DFT (PBEsol) run on SrBiBS4 [#12], (100) biaxial strain, ε = -2.4% finished: lowest optical phonon at the zone centre (negative if imaginary) = 24.36 cm⁻¹, mean electronic relative permittivity = 8.150, long-wavelength refractive index (mean over directions) = 2.855